TlCdAsTe3 [P2_1/m] / r2SCAN+rVV10 / formation energy relative to the convex hull: 28 meV per atom / cohesive energy (E_coh): 2.61 eV/atom / crystallographic density Dx: 6.86 g/cm^3 / energy of formation including the spin-orbit interaction: -0.214 eV/atom
Tl2(SeH)Cl [P21/m] / r2SCAN+rVV10 / formation energy relative to the convex hull: 36 meV per atom / cohesive energy (E_coh): 2.81 eV/atom / crystallographic density Dx: 6.74 g/cm^3 / energy of formation including the spin-orbit interaction: -0.538 eV/atom
NaCeGa4S8 [Fddd] / r2SCAN meta-GGA / formation energy relative to the convex hull: 0.0 meV per atom / cohesive energy (E_coh): 4.08 eV/atom / crystallographic density Dx: 3.67 g/cm^3
CsRb2LaI6 [R3] / r2SCAN+rVV10 / formation energy relative to the convex hull: 78 meV per atom / cohesive energy (E_coh): 3.25 eV/atom / crystallographic density Dx: 3.73 g/cm^3 / energy of formation including the spin-orbit interaction: -1.694 eV/atom
BaYAu [P4/nmm] / r2SCAN meta-GGA / formation energy relative to the convex hull: 60 meV per atom / cohesive energy (E_coh): 3.78 eV/atom / crystallographic density Dx: 6.92 g/cm^3 / energy of formation including the spin-orbit interaction: -0.617 eV/atom
CH4FrN3 [Pnma] / r2SCAN+rVV10 / formation energy relative to the convex hull: 0.0 meV per atom / crystallographic density Dx: 4.54 g/cm^3 / energy of formation including the spin-orbit interaction: -0.393 eV/atom
Na3Y2USe6 [C2/m] / r2SCAN+rVV10 / formation energy relative to the convex hull: 6 meV per atom / cohesive energy (E_coh): 4.70 eV/atom / crystallographic density Dx: 5.15 g/cm^3 / energy of formation including the spin-orbit interaction: -1.833 eV/atom
ScMoO2 [C2/c] / r2SCAN+U / formation energy relative to the convex hull: 277 meV per atom / crystallographic density Dx: 5.14 g/cm^3
CsYZnCl6 [P312] / r2SCAN+rVV10 / formation energy relative to the convex hull: 60 meV per atom / cohesive energy (E_coh): 3.82 eV/atom / crystallographic density Dx: 2.84 g/cm^3
NaMg4Bi3 [R-3m] / r2SCAN+rVV10 / formation energy relative to the convex hull: 0.0 meV per atom / cohesive energy (E_coh): 2.39 eV/atom / crystallographic density Dx: 5.27 g/cm^3 / energy of formation including the spin-orbit interaction: -0.365 eV/atom
RbKAgI3 [P2_1/m] / r2SCAN+rVV10 / formation energy relative to the convex hull: 26 meV per atom / cohesive energy (E_coh): 2.76 eV/atom / crystallographic density Dx: 4.09 g/cm^3 / energy of formation including the spin-orbit interaction: -1.195 eV/atom
BaCa2Se3 [P-3m1] / r2SCAN+rVV10 / formation energy relative to the convex hull: 37 meV per atom / cohesive energy (E_coh): 4.78 eV/atom / crystallographic density Dx: 4.34 g/cm^3